YCu2 (Imma)
functional: MS2
density: 6.86 g/cm^3
Fermi-level density of states: 0.62 per eV per atom